With r²SCAN with HSE06 band edges, we obtain for a Zr2Ga/c-BN (110) Schottky junction (remark: this method failed its lab check) an E_c − E_F at the interface of 3.54 eV and an E_F − E_v at the interface of 2.24 eV. Calculations on Cl_i at the NiSi2(110)/Si(110) interface (2D concentration of 1.59×10¹⁴ atoms per cm²) with HSE06 (remark: another sort of site lies lower; an idealized interface; the same calculation in r2SCAN failed its lab check) yield an n-type SBH of 0.60 eV and a barrier height for hole injection from the contact of 0.55 eV. With r²SCAN with HSE06 band edges, we obtain for Zr5Si3 on 4H-SiC(0001) (remark: this method failed its lab check) an E_c − E_F at the interface of 0.98 eV and an E_F − E_v at the interface of 2.15 eV. With r²SCAN with HSE06 band edges, we obtain for a ScAs/AlGaAs2 (110) Schottky junction (remark: this method failed a lab check: a barrier's change between two contacts on one III–V crystal; this method failed a lab check: a barrier's change between two nitrides or other such compounds on Si or Ge) an E_c − E_F at the interface of 1.14 eV and an E_F − E_v at the interface of 0.60 eV. With r²SCAN+rVV10 with HSE06 band edges, we obtain for Cu (001) on top of Sr-terminated SrSnO3 (010) an E_c − E_F at the interface of 0.57 eV. Calculations on monoclinic As2S3 (010) covered by cubic TaN (100) with r²SCAN+rVV10 with HSE06 band edges (remark: this method failed a lab check: a barrier's change between two metals on one substrate) yield an E_c − E_F at the interface of 1.56 eV and an E_F − E_v at the interface of 1.15 eV. With r²SCAN with HSE06 band edges, we obtain for a Na/ZnSe (110) Schottky junction (remark: this method failed a lab check: a barrier's change between two contacts on one III–V crystal; this method failed a lab check: a barrier's change between two nitrides or other such compounds on Si or Ge) an E_c − E_F at the interface of 0.34 eV and an E_F − E_v at the interface of 1.95 eV. With r²SCAN with HSE06 band edges, we obtain for Gd3Si5 on CdZnTe2(001) (remark: this method failed a lab check: a barrier's change between two contacts on one III–V crystal; this method failed a lab check: a barrier's change between two nitrides or other such compounds on Si or Ge; 4f levels left out) an E_c − E_F at the interface of 0.60 eV and an E_F − E_v at the interface of 0.88 eV.